Simulation summary

crystal & space group & system & method & result \\
\hline
CoTi$_{3}$Hf$_{3}$Te$_{2}$ & P-62m & - & DFT-r2SCAN & single-crystal elastic constant C11 221 GPa; single-crystal elastic constant C12 104 GPa; single-crystal elastic constant C13 74.1 GPa; single-crystal elastic constant C33 208 GPa; single-crystal elastic constant C44 70.9 GPa \\
YLaN$_{2}$ & R-3m & (10-17) facet & DFT-r2SCAN & surface energy σ 1.05 J/m^2 \\